First-principles data

Formula & Symmetry & System & Theory & Longest Co bond length in the first coordination shell [angstrom] & out-of-plane strain normal to (010) [%] \\
\hline
CoGe & Pnma & -2% biaxial strain in the (010) plane & r2SCAN meta-GGA & 2.424 & 3.849 \\